Computed values

## CN₂Zn (space group P4₂/mmc)
r2SCAN+rVV10 results
cell volume V (Z = 2): 101.7 Å³
volume per atom: 12.71 Å³

## RuTi₃ (space group Fm3̄m)
BEEF-vdW results
volume of the unit cell: 252.4 Å³
number of formula units Z: 4
volume per atom: 15.78 Å³

## OPb (space group P4/nmm)
rev-vdW-DF2 results
unit-cell volume (Z = 2): 82.84 Å³

## Mn₃S₁₂Sb₄Sm₂ (space group C2/m)
DFT-r2SCAN results
volume of the unit cell (Z = 2): 929.0 Å³
volume per atom: 22.12 Å³

## NbFe2Ni8 (space group C2/m)
DFT-r2SCAN results
remark: doubtful
volume of the conventional unit cell (Z = 2): 250.2 Å³
volume per atom: 11.37 Å³

## Ca₃Nb₄O₁₂Ta₂ (space group Pmm2)
DFT-r2SCAN results
volume of the conventional unit cell: 526.7 Å³
number of formula units Z: 2

## antifluorite Na₂Se
r2SCAN+rVV10 results
unit cell volume: 307.7 Å³
number of formula units Z: 4

## O₆OsRuSr (space group P312)
SOGGA11 results
unit-cell volume: 133.5 Å³
number of formula units Z: 1